With r2SCAN+U, we obtain for SrLaCuRuO6 in #7 a 4d orbital population per Ru atom (occupied states) of 5.6, a band center ε_4d − E_VBM of occupied Ru states of -4.10 eV, a 2p orbital population per O atom (occupied states) of 5.0 and a band center ε_2p − E_VBM of occupied O states of -2.74 eV.